DFT results

hexagonal La2Ni2GeAs (space group P-6m2), Al(Ge) defect, 1 out of 4; r2SCAN; substitution energy 1.3 eV
hexagonal ordered AlSb0.5As0.5 (space group P-6m2); sX-LDA; computed band gap 0.0 eV
HgCdTe2 (space group R3m), holes; r2SCAN with spin–orbit coupling (remark: The undoped crystal's own electrons and holes change the coefficient by 10 μV/K or more up to 10¹⁹ per cm³ at 300 K, up to 10¹⁹ at 600 K and up to 10²⁰ at 900 K, and the second set's often at heavier doping and lower temperature too. Those values, of which some even have their sign reversed, hang on the gap, and on giving electrons and holes the same relaxation time. r2SCAN can close a real gap. HSE06 gives these bands a gap of 0.32 eV); Seebeck coefficient at 900 K and a carrier concentration of 1e+18 cm⁻³ -56 μV K⁻¹; Seebeck coefficient at 900 K and a carrier concentration of 1e+19 cm⁻³ 33 μV K⁻¹; Seebeck coefficient at 900 K and a carrier concentration of 1e+20 cm⁻³ 196 μV K⁻¹; Seebeck coefficient at 900 K and a carrier concentration of 1e+21 cm⁻³ 82 μV K⁻¹
triclinic In6IrSe2S (space group P1); r2SCAN+rVV10; E_f -0.4 eV/atom
a-Zr16.67Si16.67O66.67 (at.%), Cl(i) defect, mean across sites; HSE06 (remark: this method failed its lab check; a learned potential made the glass); (+1/0) charge transition level above the VBM 2.38 eV; (+1/0) charge transition level below the CBM 3.18 eV; (0/-1) charge transition level above the VBM 1.57 eV; (0/-1) charge transition level below the CBM 4.00 eV; (+1/-1) charge transition level above the VBM 1.98 eV; (+1/-1) charge transition level below the CBM 3.59 eV
Y6CuBi2 (space group P-62m); r2SCAN+rVV10; average Bader volume of Y 21.4 Å³; average Bader volume of Cu 35.8 Å³; average Bader volume of Bi 44.3 Å³
rhombohedral CuNi2Co3S8 (space group R3m); HSE06; maximum absolute site-projected moment within Ni spheres 1.36 μ_B
tetragonal magnesium indium selenide (space group P-42m); r2SCAN+rVV10 shifted to the HSE06 gap; n_o(589 nm) 2.77; n_c(589 nm) 2.74
monoclinic GeAsSe (space group C2/m), holes; r2SCAN with spin–orbit coupling (remark: The undoped crystal's own electrons and holes change the coefficient by 10 μV/K or more up to 10¹⁸ per cm³ at 600 K and up to 10¹⁹ at 900 K, and the second set's often at heavier doping and lower temperature too. Those values, of which some even have their sign reversed, hang on the gap, and on giving electrons and holes the same relaxation time. r2SCAN usually makes a gap too narrow. HSE06 gives these bands a gap of 1.06 eV); Seebeck coefficient at 600 K and a carrier concentration of 1e+18 cm⁻³ 545 μV K⁻¹; Seebeck coefficient at 600 K and a carrier concentration of 1e+19 cm⁻³ 432 μV K⁻¹; Seebeck coefficient at 600 K and a carrier concentration of 1e+20 cm⁻³ 242 μV K⁻¹; Seebeck coefficient at 600 K and a carrier concentration of 1e+21 cm⁻³ 83 μV K⁻¹
hexagonal Ba2Cu7Al12 (space group P-6); r2SCAN; unscreened plasma energy of the conduction electrons 3.81 eV; smallest principal value of unscreened ħω_p 2.99 eV; lowest volume plasmon energy E_p 12.72 eV; LSPR quality factor −ε′/ε″ (λ = 633 nm) 0.27; absorptance averaged over the solar spectrum in the opaque limit 31 %; fraction of daylight transmitted by a 10-nm-thick film 16 %
Ba2Ga2O5 (space group Imma); r2SCAN; barium electric field gradient (V_zz) 10.9 ×10²¹ V/m²; η_Q(Ba) 0.35; Ba quadrupolar coupling magnitude 62.3 MHz; Ba NQR frequency ν_NQR (highest line) 31.7 MHz
monoclinic YSc2In3Se6 (001) surface (space group C2/m), terminated by a half-occupied layer of In, with 3 Se beneath, from the bulk band edges; r2SCAN+rVV10; E_vac − E_VBM 3.7 eV